Computed values

Q: What does r2SCAN+rVV10 and r2SCAN give for K2CaZr(C2O4)4·8H2O (I-4)?
A: The mean polar LO phonon energy is 54 meV.